Calculated properties

Ti2WB2 in P4/mbm, No. 127
functional: PBEsol+DMFT
Sommerfeld constant: 5.545 mJ/(mol K²)

La2CoIr3B4C2 in C222, No. 21
functional: PBEsol+DMFT
Sommerfeld constant: 17.58 mJ/(mol K²)

IrPdGe2 in Pmn21, No. 31
functional: PBEsol+DMFT
Sommerfeld constant: 1.792 mJ/(mol K²)

NbW2B6 in R-3m
functional: PBEsol+DMFT
Sommerfeld constant: 7.038 mJ/(mol K²)

TiAu4 in C2/m, No. 12
functional: PBEsol+DMFT
Sommerfeld constant: 6.205 mJ/(mol K²)

CrIrTe in Cmcm, No. 63, at a pressure of 4 GPa
functional: PBEsol+DMFT
Sommerfeld constant: 4.059 mJ/(mol K²)

ScCoFeGe2 in I-4m2, No. 119
functional: PBEsol+DMFT
Sommerfeld constant: 8.165 mJ/(mol K²)

HfV2Ga4 (101) in I4/mmm, No. 139, slab thickness = 4.0 Å
functional: PBEsol+DMFT
Sommerfeld constant: 43.134 mJ/(mol K²)

Sc2TiO in Cmmm, No. 65
functional: PBEsol+DMFT
Sommerfeld constant: 10.568 mJ/(mol K²)

W2Nb2Si7Ge in I4mm, No. 107
functional: PBEsol+DMFT
Sommerfeld constant: 6.16 mJ/(mol K²)

RhSn2 in Fm-3m, No. 225
functional: PBEsol+DMFT
Sommerfeld constant: 2.745 mJ/(mol K²)

CsNa3La2Ru2O12 in P-4m2
functional: PBEsol+DMFT
Sommerfeld constant: 44.88 mJ/(mol K²)